First-principles data

LDA gives SrGaAlS4 in P4/nbm a unit cell volume (Z = 2) of 310.8 Å³.